{"compound": "TlCa₂SbO₆", "space_group": "#14", "method": "r²SCAN+rVV10", "shear modulus μ [GPa]": 59, "tensile modulus [GPa]": 157}
{"compound": "BaBi₂O₄", "space_group": "#12", "method": "r²SCAN+rVV10", "shear modulus μ [GPa]": 18.8, "tensile modulus [GPa]": 46.5, "Poisson's ratio σ": 0.24, "crystal density [g/cc]": 7.80, "inverse volume compressibility [GPa]": 24.5, "A^U": 1.9}
{"compound": "Mg₈RhAu₂", "space_group": "#12", "method": "r²SCAN", "shear modulus μ [GPa]": 27.6, "tensile modulus [GPa]": 72.2, "Poisson's ratio σ": 0.31, "crystal density [g/cc]": 5.50, "inverse volume compressibility [GPa]": 62.8, "A^U": 0.82}
{"compound": "Y₃Ga₅SnO₁₄", "space_group": "#150", "method": "r²SCAN", "shear modulus μ [GPa]": 35.3, "tensile modulus [GPa]": 98.0, "Poisson's ratio σ": 0.39, "crystal density [g/cc]": 5.63, "inverse volume compressibility [GPa]": 145, "A^U": 1.5}
{"compound": "Cd6ZnSb2Te4", "space_group": "C2", "method": "r²SCAN+rVV10", "shear modulus μ [GPa]": 15, "tensile modulus [GPa]": 40}
{"compound": "KBi(NO₃)Cl₃", "space_group": "#14", "method": "r²SCAN", "shear modulus μ [GPa]": 8.7, "tensile modulus [GPa]": 22.8, "Poisson's ratio σ": 0.31, "crystal density [g/cc]": 3.72, "inverse volume compressibility [GPa]": 19.4, "A^U": 0.63}
{"compound": "ZrTaC₂", "space_group": "#141", "method": "r²SCAN+rVV10", "shear modulus μ [GPa]": 211, "tensile modulus [GPa]": 508}
{"compound": "GdScS₃", "space_group": "#62", "method": "r²SCAN", "shear modulus μ [GPa]": 38.7, "tensile modulus [GPa]": 100, "Poisson's ratio σ": 0.29, "crystal density [g/cc]": 4.60, "inverse volume compressibility [GPa]": 78.4, "A^U": 0.51}